First-principles data

1. sodium aluminum tin sulfide (NaAlSnS4) (space group I-4): r2SCAN volume of the conventional unit cell (Z = 2) 362.5 Å³